Calculated properties

B2 RuV in Pm-3m, cubic was studied in PBE, where its unit cell volume equals 27.23 Å³, its number of atoms in the cell equals 2 and its volume per atom equals 13.62 Å³.